orthorhombic SrC₈ (No. 70); r2SCAN; daylight through a 10 nm film: 75 %; width of hyperbolic range: 0.87 eV; mean interband ε2 from 800 to 2500 nm: 9.0
NiRh3Ge4 (Pm); r2SCAN; interband ε2 (3 eV): 17; interband ε2 (5 eV): 12
C14H18O3 (P1); r²SCAN+rVV10; bulk modulus: 11 GPa
rhombohedral LaAcN₂ (No. 166); r2SCAN; field gradient Vzz (N): 0.008 ×10²¹ V/m²; field gradient's asymmetry (N): 0.00; quadrupole coupling size (N): 0.0037 MHz; highest NQR line (N): 0.0028 MHz